Calculated properties

At the r2SCAN level, Cl_{i} in Co6Al19 [C2/m] (remark: with one Al atom pushed out of its site) shows a change in cell volume induced by one extra chlorine atom of 11.4 Å³.